rev-vdW-DF2 gives In3GaN2Sb2 [Pm, monoclinic] a cell volume of 171.2 Å³ and a number of formula units Z of 1.
r2SCAN+rVV10 gives Mn3Br2Cl5 [P-1, triclinic] a cell volume of 477.4 Å³ and a number of atoms in the cell of 20.
vdW-DF2 gives Ga3Zn3Pd2AgSr3 [Cm, monoclinic] a cell volume of 614.9 Å³ and a number of atoms in the cell of 24.
r2SCAN predicts that the cadmium aluminum chloride CdAlCl4 [P-3, trigonal] has a cell volume of 348.7 Å³ and a number of formula units Z of 2.